First-principles data

CaMg<sub>6</sub>VO<sub>8</sub> (P4/mmm, tetragonal) | r2SCAN+U | specific heat capacity at constant volume c<sub>V</sub> (T = 298 K) 0.838 J/(g K)